Calculated properties

zinc blende gallium antimonide, temperature: 300 / Boltzmann equation in r2SCAN+rVV10 / BTE-calculated mean phonon thermal conductivity κph at 300 K using the r²SCAN functional: 37.53 W/(m·K) / 300 K lattice thermal conductivity (LTC) in the lowest-κ direction from r2SCAN Boltzmann transport calculations: 37.53 W/(m·K) / ratio of maximum to minimum directional lattice thermal conductivity at 300 K from the Boltzmann transport equation with the r2SCAN functional: 1.00 / r2SCAN+vdW average phonon linewidth-to-frequency ratio at 300 K: 0.5 % / relative coherence contribution to the lattice thermal conductivity at 300 K (BTE, r2SCAN): 0.43 % [experiment: thermal conductivity = 0.35 W/(cm K) (cubic, 298 K)]
RbInSb4 [C2, no. 5], temperature: 300 / Boltzmann equation in r2SCAN+rVV10 / BTE-calculated mean phonon thermal conductivity κph at 300 K using the r²SCAN functional: 0.82 W/(m·K) / 300 K lattice thermal conductivity (LTC) in the lowest-κ direction from r2SCAN Boltzmann transport calculations: 0.34 W/(m·K) / ratio of maximum to minimum directional lattice thermal conductivity at 300 K from the Boltzmann transport equation with the r2SCAN functional: 3.92 / average frequency-normalised phonon linewidth at 300 K (Boltzmann transport, r2SCAN): 2.50 % / relative coherence contribution to the lattice thermal conductivity at 300 K (BTE, r2SCAN): 5.00 %
ZnBe4Se5 [I-4m2], temperature: 300, grain: 20 / Boltzmann equation in r2SCAN / BTE-calculated mean phonon thermal conductivity κph at 300 K using the r²SCAN functional: 28.06 W/(m·K) / 300 K lattice thermal conductivity (LTC) in the lowest-κ direction from r2SCAN Boltzmann transport calculations: 15.23 W/(m·K) / ratio of maximum to minimum directional lattice thermal conductivity at 300 K from the Boltzmann transport equation with the r2SCAN functional: 2.26 / average frequency-normalised phonon linewidth at 300 K (Boltzmann transport, r2SCAN): 0.41 % / relative coherence contribution to the lattice thermal conductivity at 300 K (BTE, r2SCAN): 0.37 % / mean phonon thermal conductivity κph at 300 K and 20 nm grain size calculated with the r2SCAN functional: 5.9 W/(m·K)
Ca2Pd3O8 [C2/m, no. 12], temperature: 300 / Boltzmann equation in r2SCAN+rVV10 / BTE-calculated mean phonon thermal conductivity κph at 300 K using the r²SCAN functional: 18.45 W/(m·K) / lattice thermal conductivity along the least conductive direction at 300 K (dispersion-corrected r2SCAN): 11.82 W/(m·K) / ratio of maximum to minimum directional lattice thermal conductivity at 300 K from the Boltzmann transport equation with the r2SCAN functional: 1.85 / average frequency-normalised phonon linewidth at 300 K (Boltzmann transport, r2SCAN): 0.67 % / relative coherence contribution to the lattice thermal conductivity at 300 K (BTE, r2SCAN): 1.14 %
AgCuBeSnTe4 [I-4, no. 82], temperature: 300 / Boltzmann equation in r2SCAN+rVV10 / BTE-calculated mean phonon thermal conductivity κph at 300 K using the r²SCAN functional: 4.17 W/(m·K) / 300 K lattice thermal conductivity (LTC) in the lowest-κ direction from r2SCAN Boltzmann transport calculations: 3.66 W/(m·K) / ratio of maximum to minimum directional lattice thermal conductivity at 300 K from the Boltzmann transport equation with the r2SCAN functional: 1.21 / average frequency-normalised phonon linewidth at 300 K (Boltzmann transport, r2SCAN): 1.66 % / relative coherence contribution to the lattice thermal conductivity at 300 K (BTE, r2SCAN): 1.45 %
NaAuO2 (sodium aurate) [C2/m, no. 12], temperature: 300 / Boltzmann equation in r2SCAN / BTE-calculated mean phonon thermal conductivity κph at 300 K using the r²SCAN functional: 17.88 W/(m·K) / smallest principal value of the lattice thermal conductivity tensor at 300 K calculated with the r²SCAN functional: 3.73 W/(m·K) / lattice thermal conductivity anisotropy κ_max/κ_min at 300 K (r2SCAN): 11.8 / average frequency-normalised phonon broadening at 300 K at the r2SCAN level: 2.5 % / relative coherence contribution to the lattice thermal conductivity at 300 K (BTE, r2SCAN): 1.01 %